r2SCAN+U predicts that NiTi4O4(PO4)4 in P21/c has a field gradient Vzz (Ni) of -4.84 ×10²¹ V/m², a field gradient's asymmetry (Ni) of 0.88, a quadrupole coupling size (Ni) of 19.0 MHz and a highest NQR line (Ni) of 10.6 MHz.

r2SCAN gives PdIn$_{3}$Sn in C2/m a field gradient Vzz (Pd) of 1.29 ×10²¹ V/m², a field gradient's asymmetry (Pd) of 0.81, a quadrupole coupling size (Pd) of 20.5 MHz, a highest NQR line (Pd) of 5.60 MHz, a field gradient Vzz (Sn) of -4.51 ×10²¹ V/m² and a field gradient's asymmetry (Sn) of 0.77.

r2SCAN+rVV10 gives BaCu$_{2}$InSe$_{4}$ in I$\bar{4}$2m a field gradient Vzz (Ba) of -2.29 ×10²¹ V/m², a field gradient's asymmetry (Ba) of 0.00, a quadrupole coupling size (Ba) of 13.1 MHz, a highest NQR line (Ba) of 6.54 MHz, a field gradient Vzz (Cu) of 1.95 ×10²¹ V/m² and a field gradient's asymmetry (Cu) of 0.00.

r2SCAN predicts that CuAuF5 in P-1 has a field gradient Vzz (Cu) of 23.0 ×10²¹ V/m², a field gradient's asymmetry (Cu) of 0.30, a quadrupole coupling size (Cu) of 122 MHz and a highest NQR line (Cu) of 62.1 MHz.

r2SCAN+rVV10 predicts that C$_{16}$H$_{20}$NiO$_{10}$ in P$\bar{1}$ has a field gradient Vzz (Ni) of 2.36 ×10²¹ V/m², a field gradient's asymmetry (Ni) of 0.50, a quadrupole coupling size (Ni) of 9.24 MHz and a highest NQR line (Ni) of 4.81 MHz.

r2SCAN gives YRh6P4 in P-6 a field gradient Vzz (Y) of -1.74 ×10²¹ V/m² and a field gradient's asymmetry (Y) of 0.00.

r2SCAN predicts that Sc$_{4}$GaSnC$_{2}$ in P$\bar{6}$m2 has a field gradient Vzz (Ga) of -20.6 ×10²¹ V/m², a field gradient's asymmetry (Ga) of 0.00, a quadrupole coupling size (Ga) of 85.0 MHz, a highest NQR line (Ga) of 42.5 MHz, a field gradient Vzz (Sn) of -38.8 ×10²¹ V/m² and a field gradient's asymmetry (Sn) of 0.00.

r2SCAN gives LaNi2GeN in Cmcm a field gradient Vzz (N) of 3.93 ×10²¹ V/m², a field gradient's asymmetry (N) of 0.27, a quadrupole coupling size (N) of 1.94 MHz and a highest NQR line (N) of 1.59 MHz.

r2SCAN+rVV10 gives gamma-NH4Br in P4/nmm a field gradient Vzz (N) of -0.007 ×10²¹ V/m², a field gradient's asymmetry (N) of 0.00, a quadrupole coupling size (N) of 0.0036 MHz, a highest NQR line (N) of 0.0027 MHz, a field gradient Vzz (H) of 2.83 ×10²¹ V/m² and a field gradient's asymmetry (H) of 0.00.

r2SCAN predicts that YRh$_{4}$ZnAl$_{2}$ in P4/mmm has a field gradient Vzz (Y) of 1.57 ×10²¹ V/m², a field gradient's asymmetry (Y) of 0.00, a field gradient Vzz (Rh) of -3.37 ×10²¹ V/m², a field gradient's asymmetry (Rh) of 0.03, a field gradient Vzz (Zn) of 0.27 ×10²¹ V/m² and a field gradient's asymmetry (Zn) of 0.00.

r2SCAN predicts that Ti$_{2}$FeIr$_{2}$AuAl$_{2}$ in P$\bar{4}$m2 has a field gradient Vzz (Ti) of -0.25 ×10²¹ V/m², a field gradient's asymmetry (Ti) of 0.99, a quadrupole coupling size (Ti) of 1.46 MHz, a highest NQR line (Ti) of 0.281 MHz, a field gradient Vzz (Fe) of 0.75 ×10²¹ V/m² and a field gradient's asymmetry (Fe) of 0.00.

r2SCAN predicts that HoCoSn in Pnma has a field gradient Vzz (Co) of 3.93 ×10²¹ V/m², a field gradient's asymmetry (Co) of 0.36, a quadrupole coupling size (Co) of 39.9 MHz, a highest NQR line (Co) of 8.44 MHz, a field gradient Vzz (Sn) of 5.53 ×10²¹ V/m² and a field gradient's asymmetry (Sn) of 0.57.